{"compound": "Ni4 O8 Si1 Sn1", "space_group": "#216", "system": "P = 4 GPa", "method": "HSE06", "minimum optical phonon frequency ω_min at the Γ point (imaginary modes negative) [cm^-1]": 153.4}
{"compound": "layered hexagonal MgMoN₂", "method": "r²SCAN", "minimum optical phonon frequency ω_min at the Γ point (imaginary modes negative) [cm^-1]": 123.4, "average ε∞": 11.16, "long-wavelength refractive index n∞ averaged over polarisation directions": 3.341}
{"compound": "Mo3 Pb1", "space_group": "#223", "method": "r²SCAN", "minimum optical phonon frequency ω_min at the Γ point (imaginary modes negative) [cm^-1]": 71.37}
{"compound": "Al1 Ni6 Ti5", "space_group": "#71", "method": "MACE-MPA-0 (machine-learned potential)", "minimum optical phonon frequency ω_min at the Γ point (imaginary modes negative) [cm^-1]": 44.50}
{"compound": "Au2 Cu1 Ta4", "space_group": "#65", "method": "GGA-PBEsol", "minimum optical phonon frequency ω_min at the Γ point (imaginary modes negative) [cm^-1]": 56.13}
{"compound": "Br3 Zn1", "space_group": "#5", "system": "cell parameters taken from HgBr₃", "method": "GGA-PBEsol", "minimum optical phonon frequency ω_min at the Γ point (imaginary modes negative) [cm^-1]": 22.80, "average ε∞": 3.435, "long-wavelength refractive index n∞ averaged over polarisation directions": 1.853}
{"compound": "Ba1 Ca1 Ge2 O6", "space_group": "#225", "system": "cell parameters taken from BaSrGe₂O₆", "method": "GGA-PBEsol", "minimum optical phonon frequency ω_min at the Γ point (imaginary modes negative) [cm^-1]": -165.3}
{"compound": "Al1 La1 Se2", "space_group": "#31", "method": "PET-OMat-S (machine-learned potential)", "minimum optical phonon frequency ω_min at the Γ point (imaginary modes negative) [cm^-1]": 59.17}